| compound | symmetry | theory | calculated min. direct gap (incl. SOC) [eV] |
|---|---|---|---|
| lithium bismuth indium chloride (LiBiIn₂Cl₆) | P2₁/c, No. 14 | r2SCAN+rVV10 | 2.32 |
| PbZnBr4 | I41/amd | r2SCAN+rVV10 | 2.96 |
| Ag2BiAsS4 | Imma | DFT (r2SCAN) | 1.06 |
| potassium lithium lead selenide (KLiPbSe₂) | C2/m, No. 12 | r2SCAN+rVV10 | 1.64 |